First-principles data

Compound  Symmetry  Method  Result
tetragonal ZrTiRh  P4/nmm, No. 129  r2SCAN  Im ε_inter at ħω = 0.5 eV 89; Im ε_inter at ħω = 0.75 eV 52; Im ε_inter at ħω = 1 eV 45; Im ε_inter at ħω = 1.25 eV 36; Im ε_inter at ħω = 1.5 eV 30; Im ε_inter at ħω = 2 eV 32
tetragonal NbIr3Ga2  P4/mmm, No. 123  r2SCAN  Im ε_inter at ħω = 0.5 eV 18; Im ε_inter at ħω = 0.75 eV 13; Im ε_inter at ħω = 1 eV 9.1; Im ε_inter at ħω = 1.25 eV 9.1; Im ε_inter at ħω = 1.5 eV 16; Im ε_inter at ħω = 2 eV 24
orthorhombic Zr2CuAu  Pmma, No. 51  r2SCAN  Im ε_inter at ħω = 3 eV 15; Im ε_inter at ħω = 5 eV 9.6
tetragonal Ru2AgZn9  P4/mmm, No. 123  r2SCAN  Im ε_inter at ħω = 0.5 eV 39; Im ε_inter at ħω = 0.75 eV 32; Im ε_inter at ħω = 1 eV 32; Im ε_inter at ħω = 1.25 eV 34; Im ε_inter at ħω = 1.5 eV 29; Im ε_inter at ħω = 2 eV 24
Co2InGa  P4/mmm  r2SCAN  Im ε_inter at ħω = 3 eV 10; Im ε_inter at ħω = 5 eV 11
monoclinic CaGa7  C2/m, No. 12  r2SCAN  Im ε_inter at ħω = 0.5 eV 105; Im ε_inter at ħω = 0.75 eV 77; Im ε_inter at ħω = 1 eV 58; Im ε_inter at ħω = 1.25 eV 47; Im ε_inter at ħω = 1.5 eV 47; Im ε_inter at ħω = 2 eV 43
cubic ScFeZn4  F-43m, No. 216  r2SCAN  Im ε_inter at ħω = 0.5 eV 67; Im ε_inter at ħω = 0.75 eV 34; Im ε_inter at ħω = 1 eV 50; Im ε_inter at ħω = 1.25 eV 36; Im ε_inter at ħω = 1.5 eV 34; Im ε_inter at ħω = 2 eV 21
tetragonal SrNiPdGe2  I-4m2, No. 119  r2SCAN  Im ε_inter at ħω = 3 eV 12; Im ε_inter at ħω = 5 eV 6.2
tetragonal La4Y3  I4/mmm, No. 139  r2SCAN  Im ε_inter at ħω = 0.5 eV 45; Im ε_inter at ħω = 0.75 eV 33; Im ε_inter at ħω = 1 eV 39; Im ε_inter at ħω = 1.25 eV 37; Im ε_inter at ħω = 1.5 eV 29; Im ε_inter at ħω = 2 eV 21
tetragonal Ni4PdPt3  P4/mmm, No. 123  r2SCAN  Im ε_inter at ħω = 0.5 eV 106; Im ε_inter at ħω = 0.75 eV 55; Im ε_inter at ħω = 1 eV 38; Im ε_inter at ħω = 1.25 eV 32; Im ε_inter at ħω = 1.5 eV 24; Im ε_inter at ħω = 2 eV 17
rhombohedral Sc2Co3Ir  R-3m, No. 166  r2SCAN  Im ε_inter at ħω = 3 eV 14; Im ε_inter at ħω = 5 eV 8.4
monoclinic LaY2Pd4Ga2  C2/m, No. 12  r2SCAN  Im ε_inter at ħω = 0.5 eV 84; Im ε_inter at ħω = 0.75 eV 52; Im ε_inter at ħω = 1 eV 33; Im ε_inter at ħω = 1.25 eV 28; Im ε_inter at ħω = 1.5 eV 19; Im ε_inter at ħω = 2 eV 11
tetragonal CrNi6Cu  P4/mmm, No. 123  r2SCAN  Im ε_inter at ħω = 0.5 eV 98; Im ε_inter at ħω = 0.75 eV 94; Im ε_inter at ħω = 1 eV 60; Im ε_inter at ħω = 1.25 eV 56; Im ε_inter at ħω = 1.5 eV 51; Im ε_inter at ħω = 2 eV 29
trigonal Rh2Au3Zn4  P-3m1, No. 164  r2SCAN  Im ε_inter at ħω = 3 eV 11; Im ε_inter at ħω = 5 eV 7.6
tetragonal BaZnIn2Al  I-4m2, No. 119  r2SCAN  Im ε_inter at ħω = 0.5 eV 52; Im ε_inter at ħω = 0.75 eV 20; Im ε_inter at ħω = 1 eV 17; Im ε_inter at ħω = 1.25 eV 17; Im ε_inter at ħω = 1.5 eV 19; Im ε_inter at ħω = 2 eV 26
rhombohedral NiPt3Al4  R3, No. 146  r2SCAN  Im ε_inter at ħω = 0.5 eV 8.0; Im ε_inter at ħω = 0.75 eV 19; Im ε_inter at ħω = 1 eV 38; Im ε_inter at ħω = 1.25 eV 41; Im ε_inter at ħω = 1.5 eV 32; Im ε_inter at ħω = 2 eV 16
CrFe2Ir  I4/mmm  r2SCAN  Im ε_inter at ħω = 0.5 eV 35; Im ε_inter at ħω = 0.75 eV 23; Im ε_inter at ħω = 1 eV 22; Im ε_inter at ħω = 1.25 eV 27; Im ε_inter at ħω = 1.5 eV 32; Im ε_inter at ħω = 2 eV 29
tetragonal IrAu4Zn5  P4/mmm, No. 123  r2SCAN  Im ε_inter at ħω = 0.5 eV 81; Im ε_inter at ħω = 0.75 eV 52; Im ε_inter at ħω = 1 eV 43; Im ε_inter at ħω = 1.25 eV 26; Im ε_inter at ħω = 1.5 eV 19; Im ε_inter at ħω = 2 eV 10
tetragonal Re2Al  I4/mmm, No. 139  r2SCAN  Im ε_inter at ħω = 0.5 eV 4.1; Im ε_inter at ħω = 0.75 eV 6.8; Im ε_inter at ħω = 1 eV 9.2; Im ε_inter at ħω = 1.25 eV 11; Im ε_inter at ħω = 1.5 eV 12; Im ε_inter at ħω = 2 eV 18
tetragonal MgRh5Ga4  P4/mmm, No. 123  r2SCAN  Im ε_inter at ħω = 0.5 eV 38; Im ε_inter at ħω = 0.75 eV 21; Im ε_inter at ħω = 1 eV 20; Im ε_inter at ħω = 1.25 eV 23; Im ε_inter at ħω = 1.5 eV 21; Im ε_inter at ħω = 2 eV 17
tetragonal YZr2Rh2  I4/mmm, No. 139  r2SCAN  Im ε_inter at ħω = 3 eV 15; Im ε_inter at ħω = 5 eV 12
tetragonal Ca2Pt3AuGe4  P-4m2, No. 115  r2SCAN  Im ε_inter at ħω = 0.5 eV 73; Im ε_inter at ħω = 0.75 eV 51; Im ε_inter at ħω = 1 eV 37; Im ε_inter at ħω = 1.25 eV 24; Im ε_inter at ħω = 1.5 eV 20; Im ε_inter at ħω = 2 eV 12
tetragonal CsNaAu  I4/mmm, No. 139  r2SCAN  Im ε_inter at ħω = 0.5 eV 28; Im ε_inter at ħω = 0.75 eV 27; Im ε_inter at ħω = 1 eV 13; Im ε_inter at ħω = 1.25 eV 12; Im ε_inter at ħω = 1.5 eV 10; Im ε_inter at ħω = 2 eV 1.4
triclinic LaNiC  P-1, No. 2  r2SCAN  Im ε_inter at ħω = 3 eV 11; Im ε_inter at ħω = 5 eV 5.6
SrCaAu  I4mm  r2SCAN  Im ε_inter at ħω = 3 eV 3.2; Im ε_inter at ħω = 5 eV 3.9
trigonal Nb10Ge6S  P-31m, No. 162  r2SCAN  Im ε_inter at ħω = 3 eV 16; Im ε_inter at ħω = 5 eV 13
Y2Ru2Al  Immm  r2SCAN  Im ε_inter at ħω = 3 eV 17; Im ε_inter at ħω = 5 eV 6.3
orthorhombic LaRhBi  Pnma, No. 62  r2SCAN  Im ε_inter at ħω = 3 eV 14; Im ε_inter at ħω = 5 eV 9.3
MgRhPt2  P4/mmm  r2SCAN  Im ε_inter at ħω = 0.5 eV 65; Im ε_inter at ħω = 0.75 eV 54; Im ε_inter at ħω = 1 eV 57; Im ε_inter at ħω = 1.25 eV 52; Im ε_inter at ħω = 1.5 eV 41; Im ε_inter at ħω = 2 eV 19
HoRu2P2  I4/mmm  r2SCAN  Im ε_inter at ħω = 0.5 eV 27; Im ε_inter at ħω = 0.75 eV 22; Im ε_inter at ħω = 1 eV 24; Im ε_inter at ħω = 1.25 eV 21; Im ε_inter at ħω = 1.5 eV 17; Im ε_inter at ħω = 2 eV 14
monoclinic PdAg4Au3  C2/m, No. 12  r2SCAN  Im ε_inter at ħω = 3 eV 6.5; Im ε_inter at ħω = 5 eV 4.4
tetragonal Fe2CoGaN  P4/mmm, No. 123  r2SCAN  Im ε_inter at ħω = 3 eV 16; Im ε_inter at ħω = 5 eV 12